Computed values

BEEF-vdW predicts that the (10-11) surface plane of Pt2NiIn4 intermetallic [R-3m, No. 166] (10.9 Å film) has a mean density of states in a window of roughly ±0.2 eV centred on EF of 0.522 states/eV per atom.
r2SCAN shifted to the HSE06 gap predicts that potassium strontium zinc oxide (K2SrZn2O4) [C2/m, No. 12] has a direct absorption edge (α = 1 μm⁻¹) of 3.60 eV, a computed onset–gap separation (E_onset − E_gap) of 0.08 eV, a direct absorption edge (α = 10 μm⁻¹) of 4.60 eV, an absorption coefficient at 589 nm from direct transitions of 0.00 per μm and a photovoltaic efficiency limit of a 0.5 μm film from direct optical transitions of 0.8 %.
r2SCAN+rVV10 predicts that indium tantalum oxide (InTaO3) [C2/m, No. 12] has a density of 6.99 g/cm^3, an energy relative to the most stable decomposition products of 102 meV/atom and a crystal binding energy relative to isolated atoms of 6.34 eV per atom.
r²SCAN predicts that hafnium copper silicide (Hf4CuSi) [P4/mcc, No. 124] has a ħω_p of 2.90 eV, a root mean square (RMS) electron velocity on the Fermi surface of 2.38 ×10⁵ m/s, a ρλ of 15.7 ×10⁻¹⁶ Ω m², a lowest free-carrier plasma energy of 2.45 eV, a ħω_p (max) of 3.63 eV and a ρλ along the most favorable axis of 10.8 ×10⁻¹⁶ Ω m².
r²SCAN predicts that Zn4OF6 [P63mc] has a bulk-to-shear modulus ratio of 3.83, a longitudinal acoustic velocity of 5.58 km/s, a transverse speed of sound of 2.45 km/s, an average sound velocity of 2.77 km/s, a Debye temperature θD of 379 K and an amorphous limit of the lattice thermal conductivity of 1.2 W/m-K.
r2SCAN+rVV10 gives C28H24N2O4Se4 [P-1, No. 2] (remark: doubtful) a hole eff. mass (directional harmonic avg.) of 4.641 m_e.
r2SCAN+U gives Ca4VF10 [C2/m] a spacing between the uppermost valence band and the next one of like spin of 0.65 eV.
r²SCAN gives a disordered solid solution of BaSi0.375Ge0.625O3 [P212121, No. 19] a mixing enthalpy of 2.9 meV/atom, a ΔH_mix/[x(1 − x)] of 0.061 eV per shared site, a density of 4.79 g/cm^3 and a departure of the cell volume from Vegard's law (positive if larger) of 0.1 %.